DFT results

| Compound | Space group | Method | Result |
|---|---|---|---|
| Y3Mg2AgAu3 | Amm2, No. 38 | r2SCAN | electrons per atom (filled shells, Y 4d) 2.2; band centre from the Fermi level (filled shells, Y 4d) -2.19 eV; electrons per atom (filled shells, Ag 4d) 9.8; band centre from the Fermi level (filled shells, Ag 4d) -4.94 eV; electrons per atom (filled shells, Au 5d) 9.6; band centre from the Fermi level (filled shells, Au 5d) -5.16 eV |
| MnTi4N5 | I4/m, No. 87 | r2SCAN | electrons per atom (filled shells, Mn 3d) 5.3; band centre from the Fermi level (filled shells, Mn 3d) -3.48 eV; electrons per atom (filled shells, Ti 3d) 2.4; band centre from the Fermi level (filled shells, Ti 3d) -4.15 eV; electrons per atom (filled shells, N 2p) 4.2; band centre from the Fermi level (filled shells, N 2p) -5.40 eV |
| MnInF3 | P-1 | r2SCAN+U+rVV10 | electrons per atom (filled shells, F 2p) 5.7; band centre from the valence band top (filled shells, F 2p) -5.80 eV |
| TlYZnS3 | Cmcm, No. 63 | r2SCAN | electrons per atom (filled shells, Tl 6s) 1.9; band centre from the valence band top (filled shells, Tl 6s) -4.11 eV; electrons per atom (filled shells, Tl 6p) 0.8; electrons per atom (filled shells, Y 4d) 1.8; electrons per atom (filled shells, Zn 3d) 10; band centre from the valence band top (filled shells, Zn 3d) -6.50 eV |
| RbTlB2Br8 | R-3, No. 148 | r2SCAN+rVV10 | electrons per atom (filled shells, Br 4p) 5.2; band centre from the valence band top (filled shells, Br 4p) -1.62 eV |
| ThOsSi3 | I4mm | r2SCAN | electrons per atom (filled shells, Th 6d) 2.7; band centre from the Fermi level (filled shells, Th 6d) -3.69 eV; electrons per atom (filled shells, Th 5f) 0.6; band centre from the Fermi level (filled shells, Th 5f) -2.05 eV; electrons per atom (filled shells, Os 5d) 7.3; band centre from the Fermi level (filled shells, Os 5d) -3.23 eV |
| AcBrF2 | Cmcm, No. 63 | r2SCAN | electrons per atom (filled shells, Ac 6d) 0.9; band centre from the valence band top (filled shells, Ac 6d) -3.45 eV; electrons per atom (filled shells, Ac 5f) 0.4; band centre from the valence band top (filled shells, Ac 5f) -3.07 eV; electrons per atom (filled shells, Br 4p) 5.3; band centre from the valence band top (filled shells, Br 4p) -1.06 eV |
| Ga4SnSe7 | Pc, No. 7 | r2SCAN+rVV10 | electrons per atom (filled shells, Ga 4s) 1.0; band centre from the valence band top (filled shells, Ga 4s) -7.02 eV; electrons per atom (filled shells, Ga 4p) 1.7; electrons per atom (filled shells, Sn 5s) 1.9; band centre from the valence band top (filled shells, Sn 5s) -5.13 eV; electrons per atom (filled shells, Sn 5p) 1.7 |
| LaGaZrO5 | C2/c, No. 15 | r2SCAN | electrons per atom (filled shells, La 5d) 1.0; band centre from the valence band top (filled shells, La 5d) -2.13 eV; electrons per atom (filled shells, La 4f) 0.2; band centre from the valence band top (filled shells, La 4f) -1.22 eV; electrons per atom (filled shells, Ga 4s) 0.5; band centre from the valence band top (filled shells, Ga 4s) -4.99 eV |
| Hf6AlBi2 | P-62m, No. 189 | r2SCAN | electrons per atom (filled shells, Hf 5d) 3.1; band centre from the Fermi level (filled shells, Hf 5d) -1.83 eV; electrons per atom (filled shells, Al 3p) 2.4; band centre from the Fermi level (filled shells, Al 3p) -2.56 eV; electrons per atom (filled shells, Bi 6s) 1.5; band centre from the Fermi level (filled shells, Bi 6s) -12.13 eV |
| RbYNiS3 | P21/m, No. 11 | r2SCAN+rVV10 | electrons per atom (filled shells, Rb 4p) 6.0; band centre from the valence band top (filled shells, Rb 4p) -10.52 eV; electrons per atom (filled shells, Y 4d) 1.8; electrons per atom (filled shells, Ni 3d) 8.6; band centre from the valence band top (filled shells, Ni 3d) -2.43 eV; electrons per atom (filled shells, S 3p) 4.9 |
| Co(BC4N4)2·2H2O | C2, No. 5 | r2SCAN+rVV10 | electrons per atom (filled shells, Co 3d) 7.2; band centre from the valence band top (filled shells, Co 3d) -1.94 eV; electrons per atom (filled shells, B 2p) 2.3; band centre from the valence band top (filled shells, B 2p) -7.56 eV; electrons per atom (filled shells, C 2p) 2.3; band centre from the valence band top (filled shells, C 2p) -4.49 eV |
| Pd8SnAs2 | P-1, No. 2 | r2SCAN | electrons per atom (filled shells, As 4s) 1.6; band centre from the Fermi level (filled shells, As 4s) -11.97 eV; electrons per atom (filled shells, As 4p) 3.4; band centre from the Fermi level (filled shells, As 4p) -4.79 eV |
| KRu2O6 | P-31m | r2SCAN | electrons per atom (filled shells, K 3p) 6.0; band centre from the Fermi level (filled shells, K 3p) -11.86 eV; electrons per atom (filled shells, Ru 4d) 5.5; band centre from the Fermi level (filled shells, Ru 4d) -4.61 eV; electrons per atom (filled shells, O 2p) 4.7; band centre from the Fermi level (filled shells, O 2p) -3.59 eV |
| YMg3Ir | P21/m | r2SCAN | electrons per atom (filled shells, Y 4d) 2.4; band centre from the Fermi level (filled shells, Y 4d) -2.19 eV; electrons per atom (filled shells, Ir 5d) 8.5; band centre from the Fermi level (filled shells, Ir 5d) -2.43 eV |
| VFeRh4Zn2 | P4/mmm, No. 123 | r2SCAN | electrons per atom (filled shells, Zn 3d) 10; band centre from the Fermi level (filled shells, Zn 3d) -7.40 eV |
| SrTcO3 | Imma, No. 74 | r2SCAN | electrons per atom (filled shells, Tc 4d) 4.8; band centre from the valence band top (filled shells, Tc 4d) -3.90 eV; electrons per atom (filled shells, O 2p) 5.1; band centre from the valence band top (filled shells, O 2p) -4.24 eV |
| Cr3RhTe8 | R-3m, No. 166 | r2SCAN+rVV10 | electrons per atom (filled shells, Te 5p) 4.2; band centre from the Fermi level (filled shells, Te 5p) -2.57 eV |
| La5InSn2 | I4/mcm, No. 140 | r2SCAN | electrons per atom (filled shells, La 5d) 2.1; band centre from the Fermi level (filled shells, La 5d) -1.47 eV; electrons per atom (filled shells, La 4f) 0.1; band centre from the Fermi level (filled shells, La 4f) -1.06 eV; electrons per atom (filled shells, In 5s) 1.1; band centre from the Fermi level (filled shells, In 5s) -5.27 eV |
| BaCaMgIn | F-43m, No. 216 | r2SCAN | electrons per atom (filled shells, Ba 5p) 6.0; band centre from the Fermi level (filled shells, Ba 5p) -13.71 eV; electrons per atom (filled shells, In 5s) 1.6; band centre from the Fermi level (filled shells, In 5s) -4.98 eV; electrons per atom (filled shells, In 5p) 3.5; band centre from the Fermi level (filled shells, In 5p) -1.01 eV |
| K3Hg(NO2)4(NO3) | Pnma, No. 62 | r2SCAN | electrons per atom (filled shells, K 3p) 6.0; band centre from the valence band top (filled shells, K 3p) -12.11 eV; electrons per atom (filled shells, Hg 5d) 10; band centre from the valence band top (filled shells, Hg 5d) -4.87 eV; electrons per atom (filled shells, N 2p) 2.3; band centre from the valence band top (filled shells, N 2p) -6.53 eV |
| Zr6FeS2 | Pnnm, No. 58 | r2SCAN | electrons per atom (filled shells, Zr 4d) 3.1; band centre from the Fermi level (filled shells, Zr 4d) -1.81 eV; electrons per atom (filled shells, Fe 3d) 6.7; band centre from the Fermi level (filled shells, Fe 3d) -2.26 eV; electrons per atom (filled shells, S 3p) 4.5; band centre from the Fermi level (filled shells, S 3p) -5.70 eV |
| Nb2RuB2 | P4/mnc, No. 128 | r2SCAN | electrons per atom (filled shells, Nb 4d) 4.0; band centre from the Fermi level (filled shells, Nb 4d) -3.48 eV; electrons per atom (filled shells, Ru 4d) 7.1; band centre from the Fermi level (filled shells, Ru 4d) -3.39 eV; electrons per atom (filled shells, B 2p) 2.5; band centre from the Fermi level (filled shells, B 2p) -4.09 eV |
| Sr5ZnGa6S15 | Ama2 | r2SCAN | electrons per atom (filled shells, Zn 3d) 10; band centre from the valence band top (filled shells, Zn 3d) -5.46 eV; electrons per atom (filled shells, Ga 4s) 0.9; band centre from the valence band top (filled shells, Ga 4s) -7.60 eV; electrons per atom (filled shells, Ga 4p) 1.8; electrons per atom (filled shells, S 3p) 4.9 |